Computed values

With DFT-PBEsol, we obtain for AlGaPSb (space group Pm, #6) a unit cell volume of 193.7 Å³, a number of atoms in the cell of 8 and a volume per atom of 24.21 Å³. Calculations on 2H-SnS$_2$ with PBEsol+D3 yield a unit cell volume of 65.32 Å³, a number of formula units Z of 1 and a volume per atom of 21.77 Å³.